DFT-r2SCAN predicts that YGe3 [Cmcm, #63] has a bare Drude plasma energy of 5.26 eV, a minimum unscreened plasma energy over polarizations of 2.76 eV, an energy of the lowest-lying plasmon of 16.25 eV, a plasmonic figure of merit −ε′/ε″ at 633 nm of 0.45 and a percentage of solar radiation absorbed by an opaque slab of 35 %.
DFT-r2SCAN predicts that Y4ZrPd15 [P4/mmm, #123] has a bare Drude plasma energy of 4.05 eV, an energy of the lowest-lying plasmon of 9.46 eV, a percentage of solar radiation absorbed by an opaque slab of 50 %, a T_lum (film thickness 10 nm) of 15 %, an energy width ΔE of the hyperbolic window of 0.00 eV and an average interband ε₂ between 800 and 2500 nm of 6.1.
r²SCAN+rVV10 predicts that Sr3Sn2N2 [P21/m] has a bare Drude plasma energy of 2.67 eV, a minimum unscreened plasma energy over polarizations of 0.46 eV, an energy of the lowest-lying plasmon of 11.41 eV, a percentage of solar radiation absorbed by an opaque slab of 65 %, a T_lum (film thickness 10 nm) of 51 % and an energy width ΔE of the hyperbolic window of 1.03 eV.
DFT-r2SCAN predicts that Ta8W [I4/mmm, #139] has a bare Drude plasma energy of 6.85 eV, a minimum unscreened plasma energy over polarizations of 6.17 eV, an energy of the lowest-lying plasmon of 22.87 eV, a plasmonic figure of merit −ε′/ε″ at 633 nm of 0.22, a percentage of solar radiation absorbed by an opaque slab of 33 % and a T_lum (film thickness 10 nm) of 37 %.